Simulation summary

With r2SCAN+rVV10, we obtain for SrI2 in Fm-3m a density of 4.48 g/cm³, an energy above competing phases of 53 meV/atom and a cohesive energy of 3.51 eV/atom. Measurements on SrI2 (Pbca) find a density of 4549 kg/m³ (298 K) and a cohesive energy of 3.23 eV per atom (heats of formation).

Calculations on GeIn₃SbS₇ in #156 (fixed GeBi₃SbS₇ cell) with rVV10 yield a calculated band gap of 0.47 eV.

With PBE, we obtain for LaBC3 in Pbam an energy of formation of -0.21 eV per atom.

Calculations on PtAu2Cl4 in C2/m with r2SCAN+rVV10 yield a density of 7.41 g/cm³, an energy above competing phases of 53 meV/atom and a cohesive energy of 3.12 eV/atom.